[HSE06] wurtzite BeO (P63mc, No. 186), Li–Li defect pair (Li(Be)–Li(Be)) (remark: shallow levels aren't counted): minimum stable charge = -2 e
[HSE06] ceria (CeO2) (Fm-3m, No. 225), Sc-on-Ce substitution (Sc(Ce)) (remark: shallow levels aren't counted): minimum stable charge = -1 e
[HSE06] sapphire (Al2O3), Cl–Si defect pair (Cl(O)–Si(Al)) (remark: Cl_O–Si_Al(-2) has rearranged away from the named sites; the host may rearrange around Cl_O–Si_Al(-2); shallow levels aren't counted): minimum stable charge = -2 e
[HSE06] HfZrO4 (Pc), La on Hf's site next to W on Hf's site, an ordered alloy (remark: some electrons of La_Hf–W_Hf(-5) may be the host's own; La_Hf–W_Hf(-5) may not be converged; shallow levels aren't counted): minimum stable charge = -5 e